DFT results

Compound  Symmetry  Method  Remark  Result
Nb6FeBi2  P-62m  r2SCAN+rVV10+SOC  -  calculated bandgap energy 0.00 eV
hexagonal Zr₅Si₃(101̄0)/cubic CdTe(110)  -  r2SCAN+rVV10 with HSE06 band edges  this method failed a lab check: a barrier's change between two metals on one substrate  barrier height Φ_Bn 0.15 eV; barrier height Φ_Bp 1.14 eV